Computed values

Compound & Space group & System & Theory & Theoretical E_g (direct) [eV] \\
\hline
SnHfSi2O8 & Cmmm & on the lattice of SnGeSi2O8 & HSEsol & 5.398 \\
BaMg2O3 & Immm & (010) in-plane biaxial strain of -0.75% & r²SCAN & 4.075 \\